Computed values

SrYAuTe3 (space group Cmcm, no. 63); r2SCAN+rVV10; electron effective mass along [100]: 0.36 m_0; electron effective mass along the c axis: 1.7 m_0; effective electron mass in the b direction: 1.8 m_0
CaVO2(PO4) (space group P21/c, no. 14); r2SCAN meta-GGA; electron effective mass me* at 16° to [10−1]: 16 m_0; effective electron mass in the b direction: 16 m_0; electron effective mass me* at 9° to [101]: 31 m_0
Pr2Zr2O5Se2 (space group I4/mmm, no. 139); r2SCAN meta-GGA; me* in the ab plane: 0.52 m_0
SrZnTeO5 (space group C2/c, no. 15); r2SCAN meta-GGA; conduction-band effective mass at 12° from the c axis: 0.40 m_0; effective mass of electrons in the plane perpendicular to that direction: 0.36 m_0
AuTeO4 (space group C2/m, no. 12); r2SCAN meta-GGA; electron effective mass perpendicular to the bc plane: 0.79 m_0; effective electron mass in the b direction: 1.7 m_0; electron effective mass along the c axis: 2.8 m_0
KNaPuBr6 (space group P-31c, no. 163); r2SCAN+rVV10; me* in the ab plane: 25 m_0
Ca2FeAlO5 (space group Ima2); r2SCAN+U; electron effective mass along the c axis: 13 m_0; effective electron mass in the b direction: 30 m_0
TlAcTa2O7 (space group P4/mmm, no. 123); r2SCAN meta-GGA; me* in the ab plane: 0.38 m_0
NpCl2F2 (space group P-1, no. 2); r2SCAN+rVV10; electron effective mass me* at 19° to [110]: 43 m_0; effective mass of electrons at an angle of 18° to the crystallographic a axis: 46 m_0
Sr2LaAgTe4 (space group P2/m, no. 10); r2SCAN+rVV10; effective electron mass in the b direction: 0.31 m_0; me* along [101]: 0.31 m_0; me* along [10−1]: 6.0 m_0
RbKFeO3 (space group P-1, no. 2); r2SCAN+U; effective mass of electrons at an angle of 4° to the crystallographic a axis: 1.5 m_0; effective electron mass along a direction 13° from [010]: 9.3 m_0
C13H21Cl2Ir (space group P-1, no. 2); r2SCAN+rVV10; mn* at 12° to the bc-plane normal: 2.0 m_0; effective electron mass along a direction 9° from [010]: 4.2 m_0; effective mass of electrons at an angle of 8° to the normal of the ab plane: 15 m_0
Rb2MgTe2 (space group Ibam, no. 72); r2SCAN+rVV10; electron effective mass along the c axis: 0.24 m_0; electron effective mass along [100]: 0.25 m_0; effective electron mass in the b direction: 0.27 m_0
Cs2KAu3As2 (space group R-3m, no. 166); r2SCAN+rVV10; me* in the ab plane: 0.51 m_0; electron effective mass along the c axis: 1.7 m_0
RbSr2Cr2F11 (space group I4/mmm); r2SCAN+U; me* in the ab plane: 7.4 m_0; electron effective mass along the c axis: 2.8 m_0
GaPSe4 (space group C2/c, no. 15); r2SCAN+rVV10; me* along [10−1]: 0.46 m_0; effective electron mass in the b direction: 0.78 m_0; me* along [101]: 0.81 m_0
Ce(IO3)2F2 (space group Pna21, no. 33); r2SCAN meta-GGA; electron effective mass along [100]: 27 m_0
K2MgHf2Se6 (space group C2/m); r2SCAN+rVV10; effective electron mass in the b direction: 0.50 m_0; effective mass of electrons at an angle of 5° to the crystallographic a axis: 0.62 m_0; effective mass of electrons at an angle of 5° to the normal of the ab plane: 2.3 m_0
HfS2 (space group R-3m); r2SCAN+rVV10; me* in the ab plane: 0.45 m_0; electron effective mass along the c axis: 1.6 m_0
Li5MnN4 (space group Pmmn, no. 59); r2SCAN meta-GGA; electron effective mass along the c axis: 1.3 m_0; effective electron mass in the b direction: 2.1 m_0; electron effective mass along [100]: 2.4 m_0
BaPd(SO4)2 (space group C2/m); r2SCAN meta-GGA; effective electron mass in the b direction: 0.93 m_0
Pb3As2Te6 (space group R-3m, no. 166); r2SCAN+rVV10; me* in the ab plane: 0.30 m_0; electron effective mass along the c axis: 1.7 m_0
Rb2MgSe2 (space group Ibam, no. 72); r2SCAN+rVV10; electron effective mass along the c axis: 0.27 m_0; electron effective mass along [100]: 0.27 m_0; effective electron mass in the b direction: 0.30 m_0
Pb2InBr5 (space group P21/c); r2SCAN+rVV10; mn* at 7° to the bc-plane normal: 0.47 m_0; conduction-band effective mass at 7° from the c axis: 0.79 m_0; effective electron mass in the b direction: 1.3 m_0